Task: estimate the SCAN+rVV10 result for SnGeSe₂ (space group P1̄).
Answer: unit cell volume 196.0 Å³, number of formula units Z 2 and volume per atom 24.50 Å³

Q: What does PET-OMat-S (machine-learned potential) give for NiInSn (space group Amm2)?
A: The unit cell volume is 119.7 Å³ and the number of formula units Z is 2.

Q: What does r2SCAN give for Co₂AuSn₄ (space group R3̄m)?
A: The unit cell volume (hexagonal axes) is 406.2 Å³ and the number of atoms in the cell is 21.

Q: What does rVV10 give for C₃H₁₂GaN (space group R3m)?
A: The unit cell volume (hexagonal axes) is 467.9 Å³ and the number of atoms in the cell is 51.

Q: What does r2SCAN+rVV10 give for NiGaTe₂ (space group R3̄m)?
A: The unit cell volume (hexagonal axes, 24 atoms) is 551.0 Å³.

Task: estimate the r2SCAN+U result for Ba₂NdMoO₆ (space group P1̄).
Answer: unit cell volume (Z = 1) 156.7 Å³

Q: What does PET-OMAD-S (machine-learned potential) give for InGaAl₅Sb₇ (space group R3m)?
A: The unit cell volume (hexagonal axes, 42 atoms) is 1251 Å³.

Task: estimate the SevenNet-0 (machine-learned potential) result for ZrGe2SiO8 (space group C2/m).
Answer: unit cell volume 242.1 Å³ and number of atoms in the cell 24

Task: estimate the PBEsol result for AuBiO₂ (space group C2/m).
Answer: unit cell volume (16 atoms) 283.6 Å³

Task: estimate the PET-OMat (a learned potential that was trained on PBE), at its own relaxed structure and not DFT's result for Pd2ZrGa (space group Fm-3m).
Answer: unit cell volume 269.8 Å³ and number of formula units Z 4

Q: What does r2SCAN give for Re₂N (space group P6₃/mmc)?
A: The unit cell volume (6 atoms) is 68.46 Å³.

Task: estimate the SevenNet-l3i5 (machine-learned potential) result for Ga₄AlAs₃Sb₂ (space group Cm).
Answer: unit cell volume 520.4 Å³ and number of formula units Z 2

Q: What does MACE-MPA-0 (machine-learned potential) give for Rh₅Ni₃ (space group Cmmm)?
A: The unit cell volume is 211.0 Å³ and the number of atoms in the cell is 16.

Q: What does PET-OMAD-S (machine-learned potential) give for K₂ScTlI₆ (space group R3)?
A: The unit cell volume (hexagonal axes, 30 atoms) is 1289 Å³.

Task: estimate the MS-B86bl result for theta-TaN.
Answer: unit cell volume 21.56 Å³ and number of atoms in the cell 2

Q: What does PBE give for Li₂CO₃ (space group P6₃/mcm)?
A: The unit cell volume is 100.2 Å³, the number of formula units Z is 2 and the volume per atom is 8.353 Å³.

Task: estimate the PBE result for Li₇Al₃SiAs (space group R3m).
Answer: unit cell volume (hexagonal axes) 584.3 Å³ and number of formula units Z 3

Q: What does PBE0 give for thortveitite-type Cd₂As₂O₇?
A: The unit cell volume is 304.5 Å³ and the number of atoms in the cell is 22.

Q: What does PBEsol give for NbNiB₄ (space group Cmmm)?
A: The unit cell volume is 199.8 Å³, the number of formula units Z is 4 and the volume per atom is 8.324 Å³.

Task: estimate the GFN1-xTB (tight binding) result for rock-salt GeC (space group Fm-3m).
Answer: unit cell volume (8 atoms) 84.76 Å³ and volume per atom 10.60 Å³

Q: What does rev-vdW-DF2 give for gamma-GeTe?
A: The unit cell volume is 216.0 Å³ and the number of atoms in the cell is 8.

Q: What does PET-MAD-S 1.6 (machine-learned potential) give for Ru₂PAs (space group Pmc2₁)?
A: The unit cell volume is 115.8 Å³ and the number of formula units Z is 2.

Q: What does AM05 give for AgSn3 (space group I4/mmm)?
A: The unit cell volume is 190.9 Å³, the number of atoms in the cell is 8 and the volume per atom is 23.87 Å³.

Q: What does r2SCAN give for W3Sn (space group Pm-3n)?
A: The unit cell volume is 134.0 Å³ and the number of formula units Z is 2.

Task: estimate the LDA result for RuPt2NiSi2 (space group R-3m).
Answer: unit cell volume (hexagonal axes) 257.3 Å³ and number of formula units Z 3

Task: estimate the PBEsol result for CdZnAl₄O₈ (space group R3m).
Answer: unit cell volume (hexagonal axes, 42 atoms) 423.9 Å³

Task: estimate the r2SCAN+rVV10 result for AgPbUS₄ (space group Imma).
Answer: unit cell volume 674.8 Å³, number of formula units Z 4 and volume per atom 24.10 Å³

Task: estimate the r2SCAN result for cubic RbMnF₃.
Answer: unit cell volume 75.42 Å³ and number of formula units Z 1

Q: What does r2SCAN give for Cu₂SnSe₂Br₂ (space group R3̄m)?
A: The unit cell volume (hexagonal axes, Z = 3) is 524.8 Å³ and the volume per atom is 24.99 Å³.

Q: What does LDA give for InAlSb₂ (space group P4̄m2)?
A: The unit cell volume (4 atoms) is 123.6 Å³ and the volume per atom is 30.90 Å³.

Task: estimate the PBE result for Cd2SeTe (space group R-3m).
Answer: unit cell volume (hexagonal axes) 311.5 Å³ and number of formula units Z 3

Q: What does r2SCAN+rVV10 give for Rb₂HgCl₄ (space group P4/mmm)?
A: The unit cell volume is 232.7 Å³ and the number of formula units Z is 1.